{"compound": "Cs₃BiSe₄", "space_group": "No. 62", "method": "r²SCAN+rVV10", "unit cell volume [Å³]": 1372, "number of atoms in the cell": 32}
{"compound": "SnSi₃C₂Ge₂", "space_group": "No. 8", "method": "PET-MAD-S 1.6 (machine-learned potential)", "remark": "doubtful: it relaxed to a cell whose proportions differ from the given one's by over 8%", "volume of the unit cell [Å³]": 255.5, "number of atoms in the cell": 16, "volume per atom [Å³]": 15.97}
{"compound": "Tl₂VBr₂Cl₄", "space_group": "No. 69", "method": "r²SCAN+rVV10", "unit-cell volume (Z = 4) [Å³]": 950.0}
{"compound": "PbSn₃Se₃S", "space_group": "No. 38", "method": "DFT (r2SCAN)", "cell volume V [Å³]": 440.7, "number of atoms in the cell": 16}
{"compound": "CaBe2As2", "space_group": "P-3m1", "method": "DFT (r2SCAN)", "conventional cell volume (Z = 1) [Å³]": 88.30, "volume per atom [Å³]": 17.66}
{"compound": "AuSb₂", "space_group": "No. 58", "method": "DFT-PBEsol", "conventional cell volume [Å³]": 155.4, "number of formula units Z": 2}
{"compound": "Na₂UO₃(TeO₃)", "space_group": "No. 146", "method": "DFT (r2SCAN)", "unit-cell volume (hexagonal axes) [Å³]": 421.2, "number of atoms in the cell": 30}
{"compound": "NaAlSe₂", "space_group": "No. 122", "method": "r²SCAN-L", "unit-cell volume (Z = 4) [Å³]": 411.6}
{"compound": "RhSbO4", "space_group": "Cmmm", "method": "PET-OMat-S (machine-learned potential)", "unit cell volume [Å³]": 138.6, "number of atoms in the cell": 12}
{"compound": "Mg₂CdBN₃", "space_group": "No. 194", "method": "GAM", "cell volume V (14 atoms) [Å³]": 201.2, "volume per atom [Å³]": 14.37}
{"compound": "C14 GdRu₂", "method": "optB88-vdW", "cell volume [Å³]": 216.0, "number of atoms in the cell": 12}
{"compound": "Ti₃Ru", "space_group": "No. 123", "method": "DFT-PBEsol", "unit-cell volume [Å³]": 61.30, "number of atoms in the cell": 4}
{"compound": "LaYTiO₅", "space_group": "No. 62", "method": "hybrid DFT (HSE06)", "volume of the unit cell [Å³]": 458.9, "number of formula units Z": 4}
{"compound": "Li₄Sr₂AsPH₂", "space_group": "No. 38", "method": "DFT-PBEsol", "volume of the unit cell (20 atoms) [Å³]": 325.4}
{"compound": "KHgCl", "space_group": "No. 129", "method": "r²SCAN+rVV10", "unit-cell volume [Å³]": 173.8, "number of atoms in the cell": 6}
{"compound": "UNiGa₅", "space_group": "No. 123", "method": "hybrid DFT (HSE06)", "remark": "not the ground state; doubtful", "conventional cell volume (Z = 1) [Å³]": 121.7, "volume per atom [Å³]": 17.39}
{"compound": "Mg2CuZnO4", "space_group": "Pmm2", "method": "r²SCAN+rVV10", "volume of the unit cell (8 atoms) [Å³]": 85.86}
{"compound": "Ge₅Si", "space_group": "No. 164", "method": "PET-OMAD-S (machine-learned potential)", "cell volume V (12 atoms) [Å³]": 266.7, "volume per atom [Å³]": 22.22}
{"compound": "In₃Al₂P₃Sb₂", "space_group": "No. 160", "method": "PET-OMat-S+D3(BJ) (machine-learned potential)", "volume of the conventional unit cell (hexagonal axes, 30 atoms) [Å³]": 803.7, "volume per atom [Å³]": 26.79}
{"compound": "Li₆CS", "space_group": "No. 187", "method": "PET-OMat-S (machine-learned potential)", "unit-cell volume (8 atoms) [Å³]": 98.35}
{"compound": "MgRu₂CoC", "space_group": "No. 123", "method": "DFT (LDA)", "conventional cell volume (Z = 1) [Å³]": 58.88}
{"compound": "MgCl₂", "space_group": "No. 194", "method": "PET-OMat-S (machine-learned potential)", "volume of the unit cell (Z = 2) [Å³]": 159.1}
{"compound": "Ti₂CN", "space_group": "No. 58", "method": "DFT (LDA)", "cell volume [Å³]": 75.57, "number of formula units Z": 2}
{"compound": "HfIr₃Si₂", "space_group": "No. 164", "method": "DFT (r2SCAN)", "cell volume (Z = 1) [Å³]": 89.46}